[LDA] tantalum monoxide (TaO) (space group R-3m, no. 166), at 8 GPa (remark: without LO-TO splitting): top zone-centre optical mode = 393 cm^-1
[MACE-MPA-0 (machine-learned potential)] In2Al4N3P3 (space group Cm, no. 8) (remark: without LO-TO splitting): top zone-centre optical mode = 611 cm^-1
[MACE-MPA-0 (machine-learned potential)] V3MoC4 (space group P4/mmm, no. 123) (remark: without LO-TO splitting): top zone-centre optical mode = 639 cm^-1
[PBEsol] rubidium hexachloroplumbate (Rb2PbCl6) (space group P-3m1, no. 164) (remark: without LO-TO splitting): top zone-centre optical mode = 265 cm^-1
[r2SCAN] tricobalt nitride (Co3N) (space group P6_322, no. 182) (remark: without LO-TO splitting): top zone-centre optical mode = 601 cm^-1
[PBEsol] Y6SnGeC2 (space group Fm-3m, no. 225) (remark: without LO-TO splitting): top zone-centre optical mode = 500 cm^-1
[PET-OMat-S (machine-learned potential)] CdInGaTe4 (space group I-4) (remark: without LO-TO splitting): top zone-centre optical mode = 197 cm^-1
[PET-OMat-S (machine-learned potential)] PdNi2AgSn2 (space group Cmmm, no. 65), +0.8% biaxial strain parallel to (100) (remark: without LO-TO splitting): top zone-centre optical mode = 232 cm^-1